First-principles data

[TM] Mn3Pt (R-3m) (remark: another spin order may be lower): total spin moment per formula unit = 2.51 μB
[r2SCAN] Rb₂KYF₆ (P2₁/c, no. 14): magnetic moment = 0.00 μB/formula unit
[r²SCAN+U] TlCrCl₃ (I4/mcm, no. 140): total magnetic moment per formula unit = 4.0 μB
[r²SCAN+rVV10] Hf₂CO₂ (C2/m, no. 12): total magnetic moment per formula unit = 0.00 μB
[r2SCAN] Sc₂NbB₅ (Cmcm, no. 63): magnetic moment per formula unit = 0.00 μB
[r2SCAN] NaCu₃HfSnO₆ (C2, no. 5): total spin moment = 0.00 μB per formula unit
[r2SCAN] ZrFeCo (Imma, no. 74): total magnetic moment = 2.8 μB per formula unit
[r2SCAN] Mo₁₆Ru₁₉Ir₁₈Zn₂₇ (Amm2, no. 38): net magnetic moment per formula unit = 0.00 μB